Calculated properties

We ran HSE06 hybrid DFT on tetragonal AlCuIn4Te8 (P-42m, no. 111) and found that its theoretical direct gap E_g,dir is 1.179 eV.

We ran HSE06 hybrid DFT on trigonal Bi2Sc3Te (P-3m1, no. 164) and found that its E_f is -1.00 eV/atom.

When trigonal F6PdSrZn (P312, no. 149) (for T = 300 K) is calculated with r2SCAN meta-GGA, the phononic part of the thermal conductivity for heat flow along the crystallographic a axis is 2.9 W/m-K, the lattice thermal conductivity along the b axis is 2.9 W/m-K and the lattice thermal conductivity along the c axis is 2.6 W/m-K.

When rhombohedral NiRh4Si2 (0001) (R-3m, no. 166) (13.1 Å thick film) is calculated with r2SCAN+rVV10 (remark: doubtful: it includes the strain energy of another functional's geometry), the surface energy γ is 2.16 J/m2.

We ran r2SCAN+rVV10 on Cd5OS4 (I-4m2) and found that its E_f is -0.84 eV/atom.

We ran r2SCAN + SOC on CuScS2 (P3m1) and found that its energy separation of the spin-split valence bands is 0.00 meV, its conduction-electron spin splitting is 0.00 meV and its coefficient α of the linear-in-k spin splitting in the conduction band is 0.05 eV Å.

When LaMgNi4 (F-43m) is calculated with r2SCAN meta-GGA, the unscreened Drude plasma energy is 3.12 eV, the lowest plasmon energy is 11.16 eV, the −Re(ε)/Im(ε) at a wavelength of 633 nm is 0.45, the solar absorptance at zero transmittance is 40 %, the T_vis of a 10 nm film is 28 % and the mean imaginary part of the interband dielectric function from 800 to 2500 nm is 46.

When a neutral indium antisite on the magnesium site (In(Mg)) (site 1 of 2) in monoclinic BaIn8Mg4 (C2/m, no. 12) (26 atoms/cell) is calculated with DFT (PBEsol), the mean density of states in a window of roughly ±0.4 eV centred on E_F is 0.393 states/eV per atom.

We ran r2SCAN meta-GGA on rhombohedral O11P3RuSi (R-3c, no. 167) (for T = 600 K) and found that its phononic part of the thermal conductivity for heat flow along the crystallographic a axis is 2.7 W/m-K, its lattice thermal conductivity along the b axis is 2.7 W/m-K and its lattice thermal conductivity along the c axis is 2.9 W/m-K.

We ran PET-MAD-S 1.6 (machine-learned potential) on chalcopyrite zinc tin nitride (biaxially strained by -0.5% in the (001) plane) and found that its strain-induced change in total energy is 0.345 meV per atom and its average in-plane stress (tensile positive) is -0.827 GPa.

When iodine on the bromine site (I(Br)) in monoclinic BrClTh (P2_1/m, no. 11) (site fraction 1/8) is calculated with rMS-RPBEl, the mean density of states in a window of roughly ±0.4 eV centred on E_F is 0.454 states/eV per atom.

We ran r2SCAN meta-GGA on rhombohedral titanium ditelluride (TiTe2) (R-3m, no. 166) and found that its median phonon energy weighted by contribution to the resistivity at 77 K is 14 meV.

When trigonal Ba3NbO9Sc2 (P-3m1, no. 164) is calculated with r2SCAN meta-GGA, the first-neighbor distance r(Nb–O) is 2.00 Å, the first-neighbor distance r(Sc–O) is 2.08 Å and the first-neighbor distance r(Ba–O) is 2.91 Å.

When SrPaO2N (I4/mcm) is calculated with r2SCAN meta-GGA, the first-neighbor distance r(Pa–N) is 2.17 Å, the first-neighbor distance r(Pa–O) is 2.24 Å and the first-neighbor distance r(Sr–O) is 2.63 Å.

We ran r2SCAN meta-GGA on orthorhombic Al2CrFe3 (Cmmm, no. 65) and found that its net magnetic moment μ is 0.00 μ_B/atom.

We ran r2SCAN+rVV10 on monoclinic CaSn2SrTe4 (P2/m, no. 10) (for T = 300 K) and found that its intragrain lattice thermal conductivity along a for a grain size of 100 nm is 1.2 W/m-K, its κ_L along b in a single 100 nm grain is 1.2 W/m-K and its phonon thermal conductivity in the c direction inside one 100 nm grain is 1.2 W/m-K.

We ran r2SCAN meta-GGA on alpha-As2BaZn2 (Pnma, no. 62) (for T = 300 K) and found that its intragrain lattice thermal conductivity along a for a grain size of 100 nm is 1.2 W/m-K, its κ_L along b in a single 100 nm grain is 2.2 W/m-K and its phonon thermal conductivity in the c direction inside one 100 nm grain is 1.3 W/m-K.

When trigonal Co4CuNiRu6 (P3m1, no. 156) ((1+1) SL) is calculated with r2SCAN meta-GGA, the net magnetic moment μ is 0.67 μ_B/atom.

When TiTa4Ir5 (P4/mmm) is calculated with r2SCAN meta-GGA, the mean imaginary part of the interband dielectric function from 800 to 2500 nm is 20.

When Y3Zn2Al (P4/mmm) is calculated with r2SCAN meta-GGA, the real part of the relative permittivity at 633 nm is 2.4 and the imaginary part of the dielectric function at 633 nm is 23.

We ran r2SCAN meta-GGA on triclinic K4O12W3Zn (P-1, no. 2) and found that its B_0 is 31 GPa.

We ran DFT (PBEsol) on monoclinic Cu4GeNi2O10Si (Cm, no. 8) (under uniaxial strain of +1.5% in the [001] direction) and found that its spin polarization near E_F is -8.31 % and its largest on-site spin moment is 1.533 μ_B.

We ran r2SCAN meta-GGA on cubic CrRhRuSi (F-43m, no. 216) and found that its first-neighbor distance r(Cr–Rh) is 2.56 Å, its first-neighbor distance r(Cr–Ru) is 2.56 Å and its first-neighbor distance r(Ru–Si) is 2.56 Å.

When monoclinic As2O8SrZn2 (P2_1/c, no. 14) is calculated with r2SCAN meta-GGA, the ratio of bulk to shear moduli (K/G) is 3.03, the compressional wave velocity is 4.62 km s⁻¹, the v_t is 2.21 km s⁻¹, the v_m is 2.49 km s⁻¹, the Debye temperature is 301 K and the κ_L,min is 0.83 W/m-K.

We ran r2SCAN with HSE06 band edges on the crystalline AlW/ZrO2 interface (remark: a learned potential made the glass; doubtful) and found that its p-SBH is 4.141 eV.

We ran HSE06 hybrid DFT on tetragonal MnS4SiTl2 (I-42m, no. 121) (constrained to the Tl2MnSiSe4 lattice) and found that its effective mass of electrons is 0.34 m_0.

When tetragonal MnZn3Zr4 (P4/mmm, no. 123) is calculated with r2SCAN meta-GGA, the mean imaginary part of the interband dielectric function from 800 to 2500 nm is 34.

We ran N12 on InRhF6 (R-3) (remark: doubtful: it includes the strain energy of another functional's geometry) and found that its E_f is -2.08 eV/atom.

When hexagonal BaCuSb (P6_3/mmc, no. 194) is calculated with r2SCAN+rVV10, the solar absorptance at zero transmittance is 59 %, the T_vis of a 10 nm film is 28 %, the hyperbolic window width is 0.00 eV and the mean imaginary part of the interband dielectric function from 800 to 2500 nm is 1.5.

We ran r2SCAN+U on Sc2TiVO6 (R3) (at 300 K) and found that its phononic part of the thermal conductivity is 12 W/m-K, its κ_lat without phonon-isotope scattering is 12 W/m-K, its κ_lat (grain size 100 nm) is 7.2 W/m-K, its lattice component of thermal diffusivity is 4.3 mm²/s, its volumetric heat capacity at constant volume is 2.85 MJ/(m³ K) and its anharmonic linewidth/frequency (heat-capacity-weighted, %) is 1.5.

When CsCl-type CdGd is calculated with r2SCAN meta-GGA, the D(E_F) is 0.57 per eV per atom.

When orthorhombic nickel selenate (NiSeO4) (Cmcm, no. 63) (for T = 600 K) is calculated with r2SCAN+U, the intragrain lattice thermal conductivity along a for a grain size of 100 nm is 5.0 W/m-K, the κ_L along b in a single 100 nm grain is 3.6 W/m-K and the phonon thermal conductivity in the c direction inside one 100 nm grain is 3.7 W/m-K.